First-principles data

Task: estimate the PBEsol result for the Pt-Sn-Bi compound Pt₂SnBi (space group P6̄m2, No. 187).
Answer: formation enthalpy -0.4 eV/atom

Q: What does r2SCAN give for calcium titanium nitride (CaTiN₂) (space group P6₃/mmc, No. 194)?
A: The formation enthalpy is -1.6 eV/atom.

Task: estimate the r2SCAN+rVV10 result for RbTaB₆O₁₂ (space group P2₁3, No. 198).
Answer: formation enthalpy -2.7 eV/atom

Task: estimate the PBE result for fluorite-type PtSn2 (space group Fm-3m).
Answer: formation enthalpy -0.4 eV/atom